{"formula": "KMnO6Te", "sg": "P312, no. 149", "xc": "r2SCAN", "distance to the convex hull [meV/atom]": 93, "crystal binding energy relative to isolated atoms [eV per atom]": 4.05, "mass per unit volume [g/cm³]": 3.97, "spin-orbit-corrected formation energy per atom [eV per atom]": -1.442}
{"formula": "Mn3SSe2", "sg": "Cmcm, no. 63", "xc": "r²SCAN+rVV10", "ΔHf [eV per atom]": -1.0}
{"formula": "Al2SbSe4", "sg": "P4/nnc", "xc": "r²SCAN+rVV10", "calculated smallest direct band-gap energy Eg,dir [eV]": 2.38, "calculated energy gap including spin-orbit interaction [eV]": 2.16}
{"formula": "Co2MnSi", "sg": "P4/mmm, no. 123", "xc": "r2SCAN", "ε2 at 3 eV excluding the intraband (Drude) term": 24, "ε2 at 5 eV excluding the intraband (Drude) term": 8.5}